DFT results

Formula & Symmetry & Case & Method & Isotropic average of the lattice thermal conductivity κ$_{l}$ at 600 K from MLP-based BTE calculations [W/m·K] & Largest eigenvalue of the κ$_{l}$ tensor at 600 K (MLIP + BTE) [W/m·K] & Smallest principal value of the MLIP-based BTE lattice thermal conductivity tensor at 600 K [W/m·K] & max/min LTC anisotropy at 600 K (MLIP-BTE) & Directionally averaged lattice thermal conductivity κ$_{L}$ of the isotopically pure crystal at 600 K from the phonon BTE with an ML potential [W/m·K] & MLIP-BTE average phonon linewidth normalized by frequency at 600 K [%] \\
\hline
O$_{8}$Sr$_{6}$Zr & Fm-3m & temperature: 600 & Boltzmann equation in PET-MAD, on a structure that the potential relaxed and DFT didn't & 2.45 & 2.45 & 2.45 & 1.00 & 2.45 & 7.02 \\